Task: estimate the PBEsol with spin–orbit coupling result for HfCo2Si2 (space group I4/mmm).
Answer: room-temperature resistivity 13.0 micro-ohm cm

Q: What does LDA give for ordered Hg0.5Zn0.5S0.5Se0.5 (space group R3m) ((0001)-plane biaxial strain: +3%)?
A: The cell volume per atom is 23.9 A^3/atom.

Q: What does HSE06 give for Eu2BiH (space group P4/nmm)?
A: The calculated direct band gap is 0.55 eV.

Task: estimate the r2SCAN+rVV10 result for the (110) surface of Pr2USe5 (space group Pnma) (ending in Se over Se, Se, Se and 2 Pr, from the bulk band edges) (remark: 4f levels left out).
Answer: surface ionization potential 4.93 eV

Q: What does rev-vdW-DF2 give for Rh2CuAl (space group Fm-3m)?
A: The electronic density of states near the Fermi level (within about 0.2 eV) is 0.994 states/eV per atom and the average Fermi velocity is 3.440 10⁵ m/s.

Task: estimate the r2SCAN+rVV10 result for AuGaSe2 (space group C2).
Answer: energy above the convex hull 136 meV/atom, atomisation energy per atom 3.38 eV atom⁻¹, ρ 6.97 g/cm³ and spin-orbit-corrected formation energy per atom -0.307 eV atom⁻¹

Q: What does MACE-MPA-0 (machine-learned potential) give for Nb2CrRh (space group P4/mmm)?
A: The formation energy per atom is -0.18 eV atom⁻¹.

Q: What does r2SCAN give for PrEuCuS3 (space group Pnma) (remark: 4f levels left out)?
A: The energy above the convex hull is 0.0 meV/atom, the ρ is 5.82 g/cm³ and the net magnetisation (Pr-4f moments not included) is 0.00 μB per formula unit.

Task: estimate the AM05 result for NaKTe (space group F-43m).
Answer: frequency of the lowest Γ-point optical mode (negative values denote imaginary frequencies) 104.4 cm^-1

Task: estimate the r2SCAN result for Y4SiSeS2 (space group P2/m).
Answer: modulus of rigidity (G) 54.3 GPa, Young's modulus 134 GPa, Poisson's coefficient ν 0.23, ρ 4.77 g/cm³, bulk modulus B 83.2 GPa and universal anisotropy factor AU 0.72

Task: estimate the r2SCAN+rVV10 result for BaNi2Ga2 (space group I4/mmm).
Answer: calculated Eg 0.00 eV

Task: estimate the r2SCAN50 result for MgLuAlO4 (space group Imma) (uniaxial [010] strain of +1%).
Answer: calculated direct band gap 8.380 eV